| Compound | Symmetry | Method | Distance to the next valence band [eV] |
|---|---|---|---|
| CsI2 | I4/mmm | r2SCAN+rVV10 | 0.10 |
| CsHg2AlS4 | I222 | r2SCAN+rVV10 | 0.14 |
| LiSrCuO2 | P2/c | r2SCAN | 0.29 |
| Rb3Y(BO3)2 | P-3m1 | r2SCAN | 0.22 |
| RbInW2O8 | P-3m1, No. 164 | r2SCAN | 0.00 |
| BiMg2InO6 | R3, No. 146 | r2SCAN | 0.00 |
| CsZnAs | P-6m2, No. 187 | r2SCAN+rVV10 | 0.00 |
| Rb2TlInSe4 | I-4, No. 82 | r2SCAN+rVV10 | 0.73 |